{"compound": "Cu2MgSnTe4", "space_group": "I-42m, tetragonal", "method": "HSE06 with spin-orbit coupling where it matters, at 300 K", "density-of-states mass of the holes in HSE06 [mₑ]": 0.63}
{"compound": "Mn3CrO4", "space_group": "Cmmm", "system": "carriers: holes", "method": "HSE06 with spin-orbit coupling where it matters, at 300 K", "remark": "without spin-orbit coupling", "density-of-states mass of the holes in HSE06 [mₑ]": 5.16}
{"compound": "Y2AsN3", "space_group": "Cm, monoclinic", "method": "HSE06 with spin-orbit coupling where it matters, at 300 K", "density-of-states mass of the holes in HSE06 [mₑ]": 2.05}